Within r2SCAN, ScAgO$_{2}$ [No. 194] is found to have an electron mass (in the ab plane) of 1.3 m_e and an electron mass (along c) of 0.31 m_e.
Within HSE06, HfLuNO$_{2}$ [No. 24] is found to have a volume of 12.8 Å³ per atom.
Within r²SCAN+rVV10 shifted to the HSE06 gap, KNa5P2 [Immm] is found to have a calculated onset above band gap of 0.11 eV, an onset of direct absorption at 10 per μm of 1.70 eV, a direct absorption at 589 nm of 18 per μm and an efficiency of an ideal solar cell 0.5 μm thick by direct absorption of 13.6 %.
Electrons in the conduction band of Hg$_{2}$CdO$_{6}$S [No. 2] was studied in r²SCAN with spin–orbit coupling, where its Seebeck coefficient at 300 K (doping 1e+18 per cm³) equals -408 μV/K, its Seebeck coefficient at 300 K (doping 1e+19 per cm³) equals -217 μV/K and its Seebeck coefficient at 300 K (doping 1e+20 per cm³) equals -71 μV/K.